- monoclinic In2Br4ICl (Cm): HSE06+D3 (remark: without LO-TO splitting) ω_max(Γ) 239 cm^-1
- cubic In2La6NO (Fm-3m): GGA-PBEsol (remark: without LO-TO splitting) ω_max(Γ) 364 cm^-1